DFT (r2SCAN) run on Sc₃GaO₆ in Cmc2₁ finished: volume of the conventional unit cell = 441.6 Å³, number of formula units Z = 4, volume per atom = 11.04 Å³
vdW-DF-C09 run on ZnPb2Se3 in P-3m1 finished: volume of the conventional unit cell = 152.4 Å³, number of atoms in the cell = 6
DFT (r2SCAN) run on NbPtNi₂Al₄ in R3m finished: volume of the conventional unit cell (hexagonal axes, 24 atoms) = 331.8 Å³, volume per atom = 13.82 Å³
DFT (r2SCAN) run on YMn₂O₅ in Pbam finished: volume of the conventional unit cell (32 atoms) = 347.5 Å³, volume per atom = 10.86 Å³
hybrid DFT (HSE06) run on Ti₃NbNi₂ in Fmm2 finished: volume of the conventional unit cell (24 atoms) = 353.2 Å³
DFT (r2SCAN) run on CuAg₄Ga₂ in Cmmm finished: volume of the conventional unit cell = 236.0 Å³, number of formula units Z = 2
HSE06+D3 run on Mn₃Si in Fm3̄m finished: volume of the conventional unit cell = 224.5 Å³, number of atoms in the cell = 16
DFT (PBEsol) run on SiSn in R3m finished: volume of the conventional unit cell (hexagonal axes) = 1131 Å³, number of formula units Z = 21
MS2 run on Ba₅(BO₃)₃F in Pnma finished: volume of the conventional unit cell = 1161 Å³, number of atoms in the cell = 72
DFT (r2SCAN) run on K₂PbMo₂O₈ in R3̄m finished: volume of the conventional unit cell (hexagonal axes, 39 atoms) = 650.0 Å³, volume per atom = 16.67 Å³
MACE-MPA-0 (machine-learned potential) run on Na₂LaBiSe₄ in P2/m finished: volume of the conventional unit cell = 227.3 Å³, number of atoms in the cell = 8, volume per atom = 28.41 Å³
DFT (PBEsol) run on HfZr₃O₈ in I4̄2m finished: volume of the conventional unit cell (24 atoms) = 264.5 Å³